Crystal, Space group, Theory, Interband part of Im ε(ω) at a photon energy of 0.5 eV, Interband part of Im ε(ω) at a photon energy of 0.75 eV, Interband part of Im ε(ω) at a photon energy of 1 eV, Interband part of Im ε(ω) at a photon energy of 1.25 eV, Interband part of Im ε(ω) at a photon energy of 1.5 eV, Interband part of Im ε(ω) at a photon energy of 2 eV
BaAg2TeSe4, "I222, #23", r²SCAN+rVV10, 3.1, 4.3, 4.7, 9.4, 13, 10